Calculated properties

Calculations on Tl₂YSb₄O₁₂Cl (space group Cm) with r2SCAN+rVV10 yield a unit cell volume (Z = 2) of 566.4 Å³ and a volume per atom of 14.16 Å³.

Calculations on Ca₂SeTe (space group R3̄m) with rSCAN yield a unit cell volume (hexagonal axes) of 351.3 Å³ and a number of formula units Z of 3.

With rVV10, we obtain for C₁₃H₁₀P₄O₅ (space group C2) a unit cell volume of 768.5 Å³ and a number of formula units Z of 2.

Calculations on MgCdZn2Te4 (space group Amm2) with DFT (PBEsol) yield a conventional cell volume of 518.7 Å³ and a number of atoms in the cell of 16.

With r2SCAN+D3(BJ)-ATM+SOC, we obtain for Ar (space group Pm3̄n) a conventional cell volume of 318.8 Å³, a number of atoms in the cell of 8 and a volume per atom of 39.85 Å³.

Calculations on Na₃ScAs₂Se₆ (space group C2/m) with r2SCAN meta-GGA yield a volume of the unit cell of 553.2 Å³, a number of atoms in the cell of 24 and a volume per atom of 23.05 Å³.

With DFT (PBE), we obtain for HfNb₂GeO₈ (space group Cm) a conventional cell volume (24 atoms) of 344.2 Å³ and a volume per atom of 14.34 Å³.

Calculations on WMo3N4 (space group P-3m1) with DFT (PBEsol) yield a unit cell volume of 78.80 Å³, a number of formula units Z of 1 and a volume per atom of 9.850 Å³.

Calculations on chalcopyrite CuInS₂ with vdW-DF-cx yield a cell volume V (Z = 4) of 336.5 Å³ and a volume per atom of 21.03 Å³.

With DFT (PBEsol), we obtain for RbCuInF₆ (rubidium copper indium fluoride) (space group P312) a volume of the unit cell of 158.1 Å³ and a number of formula units Z of 1.

With DFT (PBEsol), we obtain for B₂PSb (space group P4̄m2) a unit cell volume (4 atoms) of 57.95 Å³.

With SevenNet-l3i5 (machine-learned potential), we obtain for CoNiGeSi (space group P2₁) a volume of the unit cell of 95.31 Å³ and a number of atoms in the cell of 8.